Calculated properties

SevenNet-0 (machine-learned potential) predicts that Cd4ZnSe2S2Te (C2) has a S-wave velocity of the polycrystalline material of 1.646 km s⁻¹ and a Debye characteristic temperature from elastic data of 181.5 K.
r²SCAN predicts that Zr2TiAu (Ama2) has a ρλ product along the least favorable axis of 20.8 ×10⁻¹⁶ Ω m².
r2SCAN+rVV10 with HSE06 band edges predicts that fluorine incorporated on the sulfur sublattice in Cd₄Te₃S (Pmn2₁) (in the growth that favours it most) has a formation energy for E_F in the middle of the band gap of 0.90 eV.
HSE predicts that CaSc₄Ni₅ intermetallic (P4/mmm) (remark: doubtful: it includes the strain energy of another functional's geometry) has a formation energy from the elements of -0.4 eV atom⁻¹.
r²SCAN gives the vanadium carbide V₂₃C₆ (Fm3̄m) a vibrational free energy at 50 K of 57 meV/atom, a vibrational free energy at 100 K of 56 meV/atom, a vibrational free energy at 200 K of 48 meV/atom, a vibrational free energy at 298 K of 31 meV/atom, a vibrational free energy at 600 K of -59 meV/atom and a vibrational free energy at 1000 K of -236 meV/atom.
r²SCAN predicts that Ti₃Zr₃GeSi₂ (P6̄2m) has a L* of 74, an a* value of 10, a CIELAB b* of 5 and a CIE 1976 a,b chroma of 11.
r2SCAN+rVV10 gives La2Br5 (P21/m) (at 300 K) a cubic-to-harmonic force ratio in percent at classical thermal displacements of 20, a four-phonon scattering as a percentage of all scattering of heat-carrying phonons of 8 and a coherences' conductivity κ_C as a percentage of total lattice thermal conductivity of 9.
r²SCAN gives the barium calcium titanium oxide BaCaTiO₄ (P2₁/m) a formation energy relative to the convex hull of 98 meV/atom, a crystal binding energy relative to isolated atoms of 6.14 eV atom⁻¹ and a theoretical density of 4.08 g/cm³.
r²SCAN gives Sb₇O₅F₁₁ (C2) an average Bader charge of Sb of 2.13 e, an average Bader charge of O of -1.29 e and an average Bader charge of F of -0.77 e.
r²SCAN predicts that the (100) surface of AgAsSe (P21) (ending in Ag over As) has a surface energy σ of 0.2 J/m².
HSE gives SnAlSbO₆ (P3̄1c) a computed minimum direct band gap of 3.58 eV, a computed band gap including spin-orbit coupling of 3.57 eV and a computed minimum direct band gap with spin-orbit coupling of 3.59 eV.
r²SCAN predicts that TaCoAl5 (P4/mmm) has a volume of 15 A^3/atom.
GGA-PBEsol gives Fe₃Al₄ intermetallic (I4/mmm) (remark: doubtful: the cell is unstable against strain in DFT) a Hill shear modulus of 93.56 GPa, a Young's modulus (Voigt–Reuss–Hill average) of 231.6 GPa, an elastic constant C11 of 228.3 GPa, an elastic constant C12 of 111.3 GPa, an elastic constant C13 of 114.5 GPa and an elastic constant C33 of 191.9 GPa.
r²SCAN gives LuAu₂ intermetallic (I4/mmm) a formation energy from the elements of -0.9 eV atom⁻¹.
r²SCAN gives the manganese cobalt indium carbide MnCo₂InC (P4/mmm) a maximum spin moment within an atomic sphere of 2.64 μB.
r²SCAN gives the chromium iron boride CrFe₂B₄ (Immm) an average QTAIM atomic volume of Cr of 8.0 Å³, an average QTAIM atomic volume of Fe of 9.0 Å³ and an average QTAIM atomic volume of B of 7.3 Å³.